Crystal, Space group, Method, Result
Al1 Bi11 In20 Se48, No. 22, HSEsol, unit cell volume (320 atoms) 8957 Å³
Li1 Mn4 N4, No. 87, r2SCAN, conventional cell volume (18 atoms) 187.7 Å³
Si5 Sn1, No. 119, PET-OMAD-S (machine-learned potential), unit cell volume 265.3 Å³; number of atoms in the cell 12; volume per atom 22.11 Å³
NaZnVO4, Cmcm, PBE+U, volume of the unit cell (28 atoms) 353.9 Å³